First-principles data

FePO4 in Cmcm, at 300 K by r2SCAN+U → cubic force at classical thermal amplitudes (% of harmonic) 12, four-phonon percentage of the total scattering rate of heat-carrying phonons 7, coherences' conductivity κ_C as a percentage of total lattice thermal conductivity 4